First-principles data

formula & symmetry & functional & result \\
\hline
NaAuC$_2$ & P4/mmm, tetragonal & r²SCAN & mean Bader basin volume (Na) 9.7 Å³; mean Bader basin volume (Au) 32.2 Å³; mean Bader basin volume (C) 15.2 Å³ \\
LaPdPtGe$_2$ & P4/nmm, tetragonal & r²SCAN & mean Bader basin volume (La) 21.3 Å³; mean Bader basin volume (Pd) 19.9 Å³; mean Bader basin volume (Pt) 23.4 Å³; mean Bader basin volume (Ge) 16.4 Å³ \\
MgPd2Sb & P63/mmc & r²SCAN & mean Bader basin volume (Mg) 6.1 Å³; mean Bader basin volume (Pd) 20.6 Å³; mean Bader basin volume (Sb) 24.5 Å³ \\
LaPtCuGe2 & P4/nmm & r²SCAN & mean Bader basin volume (La) 21.3 Å³; mean Bader basin volume (Pt) 23.2 Å³; mean Bader basin volume (Cu) 15.4 Å³; mean Bader basin volume (Ge) 17.4 Å³ \\
Mg$_4$Zn$_3$In & P4/mmm, tetragonal & r²SCAN & mean Bader basin volume (Mg) 6.7 Å³; mean Bader basin volume (Zn) 29.1 Å³; mean Bader basin volume (In) 36.2 Å³ \\
CrHfN & P4/nmm, tetragonal & r²SCAN & mean Bader basin volume (Cr) 14.0 Å³; mean Bader basin volume (Hf) 11.4 Å³; mean Bader basin volume (N) 11.2 Å³ \\
Pd15Sn4Sb & P4/mmm & r²SCAN & mean Bader basin volume (Pd) 16.1 Å³; mean Bader basin volume (Sn) 15.6 Å³; mean Bader basin volume (Sb) 17.0 Å³ \\
Mn$_2$VSn & Fm$\bar{3}$m, cubic & r²SCAN & mean Bader basin volume (Mn) 14.2 Å³; mean Bader basin volume (V) 13.4 Å³; mean Bader basin volume (Sn) 22.3 Å³ \\
Y$_5$Fe$_2$Te$_2$ & Cmcm, orthorhombic & r2SCAN+rVV10 & mean Bader basin volume (Y) 19.6 Å³; mean Bader basin volume (Fe) 25.6 Å³; mean Bader basin volume (Te) 39.5 Å³ \\
Sc$_4$MgHf & P4/mmm, tetragonal & r²SCAN & mean Bader basin volume (Sc) 20.1 Å³; mean Bader basin volume (Mg) 28.3 Å³; mean Bader basin volume (Hf) 35.3 Å³ \\
Sr$_3$Zn$_3$Bi & P6$_3$/m, hexagonal & r²SCAN & mean Bader basin volume (Sr) 24.0 Å³; mean Bader basin volume (Zn) 26.1 Å³; mean Bader basin volume (Bi) 66.0 Å³ \\
Sr$_2$NpS$_4$ & Pbam, orthorhombic & r2SCAN+rVV10 & mean Bader basin volume (Sr) 19.0 Å³; mean Bader basin volume (Np) 19.4 Å³; mean Bader basin volume (S) 31.8 Å³ \\